| Crystal | Space group | Case | Method | Remark | Result |
|---|---|---|---|---|---|
| CrNb4C2S4 | #10 | - | DFT (r2SCAN) | - | field gradient Vzz (Cr) -0.80 ×10²¹ V/m²; field gradient's asymmetry (Cr) 0.42; quadrupole coupling size (Cr) 2.91 MHz; highest NQR line (Cr) 1.50 MHz |
| C10H14O4Pt | #2 | at 4 gigapascals | HSE06+D3 | doubtful: two programs disagree under rVV10 | hole mass (harmonic mean over directions) 1.308 m_e |
| cubic PbS (100) on wurtzite-stannite Cu2CdSiSe4 (010) | - | - | r2SCAN+rVV10 with HSE06 band edges | - | valence offset (film less substrate) 1.29 eV |
| Mg2PdPt | #225 | - | DFT (r2SCAN) | - | states at the Fermi level per eV per atom of its element (Pd 4d) 0.24; states at the Fermi level per eV per atom of its element (Pt 5d) 0.20 |